Calculated properties

crystal; case; functional; remark; result
a-Si0.4N0.4O0.2; H_N center, averaged over sites, EF = E_VBM, relative to H2 and N2 molecules; r²SCAN; "the same calculation in HSE06 failed its lab check in oxides; a learned potential made the glass; a lower structure may be missing"; "ΔHf of the defect, charge state +2 1.90 eV; ΔHf of the defect, charge state +1 2.78 eV; ΔHf of the defect, charge state 0 3.63 eV; ΔHf of the defect, charge state -1 6.70 eV"
a-O0.6667Hf0.3333; Al_i center, site-averaged, EF at VBM, μ_Al from fcc Al; r²SCAN; "the same calculation in HSE06 failed its lab check; a learned potential made the glass"; "ΔHf of the defect, charge state +3 -8.56 eV; ΔHf of the defect, charge state +2 -4.91 eV; ΔHf of the defect, charge state +1 -1.53 eV"
a-O0.6La0.4; Pt_La center, site-mean value, Fermi energy at the valence band edge, chemical potentials from face-centered cubic platinum and double hexagonal close-packed lanthanum; r²SCAN; "the same calculation in HSE06 failed its lab check; a learned potential made the glass"; "ΔHf of the defect, charge state +1 6.51 eV; ΔHf of the defect, charge state 0 7.58 eV; ΔHf of the defect, charge state -1 8.62 eV; ΔHf of the defect, charge state -2 10.90 eV; ΔHf of the defect, charge state -3 12.47 eV"